Simulation summary

compound	space group	method	relative change in resistivity for a tenfold reduction in the assumed scattering rate [%]	DMFT power factor in the paramagnetic state at 600 K [μW/(cm K²)]	κ<sub>e</sub>(600 K) from paramagnetic DMFT [W/(m K)]
Fe<sub>9</sub>Co<sub>7</sub>	Pm-3m, #221	r²SCAN+DMFT at 600 K with a fixed double counting	9	0.0	18.7